Task: estimate the LDA result for hexagonal Mg4IrPdIn2 (#187).
Answer: cell volume V (Z = 1) 150.0 Å³ and volume per atom 18.75 Å³

Task: estimate the HSE06 result for tetragonal MgIrZn2 (#123).
Answer: cell volume V (4 atoms) 58.61 Å³ and volume per atom 14.65 Å³

Task: estimate the PBE result for Ni2Ge (P63/mmc).
Answer: cell volume V 72.78 Å³, number of atoms in the cell 6 and volume per atom 12.13 Å³

Q: What does HSE06 give for NaTl2BiF6 (Fm-3m)?
A: The cell volume V is 748.0 Å³ and the number of atoms in the cell is 40.

Q: What does PBEsol give for monoclinic VCo3Ni2 (#12) (remark: doubtful)?
A: The cell volume V is 126.3 Å³ and the number of atoms in the cell is 12.

Q: What does r2SCAN give for cubic Pd7Pb (#225)?
A: The cell volume V (32 atoms) is 507.3 Å³ and the volume per atom is 15.85 Å³.

Task: estimate the SevenNet-0 (machine-learned potential) result for monoclinic Hf2TiN2 (#12).
Answer: cell volume V 130.2 Å³, number of atoms in the cell 10 and volume per atom 13.02 Å³

Q: What does PBEsol give for tetragonal KBiTi2O6 (#123)?
A: The cell volume V is 117.6 Å³ and the number of formula units Z is 1.

Q: What does r2SCAN give for tetragonal YTh2Si2 (#127)?
A: The cell volume V is 252.3 Å³, the number of atoms in the cell is 10 and the volume per atom is 25.23 Å³.

Task: estimate the MACE-MPA-0 (machine-learned potential) result for rhombohedral LaCu2Ga (#166).
Answer: cell volume V (hexagonal axes) 239.0 Å³ and number of formula units Z 3

Q: What does r2SCAN+rVV10 give for CsCl-type rubidium bromide (#221)?
A: The cell volume V (2 atoms) is 67.72 Å³.

Task: estimate the MACE-MPA-0 (machine-learned potential) result for tetragonal Mg2La2Sb2P (#139).
Answer: cell volume V 391.2 Å³ and number of atoms in the cell 14

Task: estimate the r2SCAN result for monoclinic Li2ScZr4Se8 (#12).
Answer: cell volume V 636.6 Å³, number of atoms in the cell 30 and volume per atom 21.22 Å³

Task: estimate the r2SCAN-L result for rhombohedral Sc2TeSe (#160).
Answer: cell volume V (hexagonal axes) 271.6 Å³ and number of formula units Z 3

Task: estimate the r2SCAN+rVV10 result for monoclinic La5S6 (#12).
Answer: cell volume V 602.8 Å³ and number of atoms in the cell 22

Q: What does r2SCAN give for tetragonal BaCaZn (#107)?
A: The cell volume V is 219.1 Å³ and the number of atoms in the cell is 6.

Q: What does PET-OMat-S (machine-learned potential) give for trigonal SnSi2Ge (#156)?
A: The cell volume V is 199.3 Å³ and the number of formula units Z is 2.

Task: estimate the r2SCAN result for orthorhombic Li4CuNF2 (#71).
Answer: cell volume V (16 atoms) 188.1 Å³ and volume per atom 11.75 Å³

Q: What does BEEF-vdW give for orthorhombic HfAl2Ga (#22)?
A: The cell volume V (16 atoms) is 274.9 Å³.

Q: What does r2SCAN+rVV10 give for chalcopyrite CdGeAs2 (I-42d)?
A: The cell volume V (Z = 4) is 398.9 Å³.

Q: What does HSE06 give for rhombohedral Cs5AuAsP (#160)?
A: The cell volume V (hexagonal axes) is 952.2 Å³ and the number of formula units Z is 3.

Q: What does r2SCAN give for hexagonal DyCuGe (#186)?
A: The cell volume V (6 atoms) is 112.3 Å³ and the volume per atom is 18.71 Å³.

Q: What does PBEsol give for rhombohedral SrNiCuZn (#160)?
A: The cell volume V (hexagonal axes, 12 atoms) is 232.6 Å³ and the volume per atom is 19.38 Å³.

Q: What does r2SCAN+U give for rhombohedral MgMoF6 (#148)?
A: The cell volume V (hexagonal axes, 24 atoms) is 318.5 Å³.

Task: estimate the BEEF-vdW result for CaLaIn4 (Imm2).
Answer: cell volume V (12 atoms) 349.6 Å³ and volume per atom 29.14 Å³

Task: estimate the PET-OMat-S (machine-learned potential) result for rhombohedral Ba3IrMn2O9 (#160).
Answer: cell volume V (hexagonal axes, Z = 3) 648.3 Å³

Q: What does r2SCAN+D4 give for monoclinic Cd3PCl3 (#6)?
A: The cell volume V (7 atoms) is 199.1 Å³.

Q: What does r2SCAN give for CaFeTeO6 (C2)?
A: The cell volume V (18 atoms) is 226.8 Å³ and the volume per atom is 12.60 Å³.

Task: estimate the r2SCAN result for triclinic MnGaO3 (#2).
Answer: cell volume V 109.2 Å³ and number of formula units Z 2

Task: estimate the r2SCAN+rVV10 result for orthorhombic BaBiAuO2 (#63).
Answer: cell volume V (20 atoms) 440.2 Å³

Q: What does PBE give for YW6P4Cl4 (P-1)?
A: The cell volume V is 282.3 Å³ and the number of atoms in the cell is 15.

Task: estimate the r2SCAN+D3(BJ) result for InAl3Sb4 (P-43m).
Answer: cell volume V (8 atoms) 243.1 Å³ and volume per atom 30.39 Å³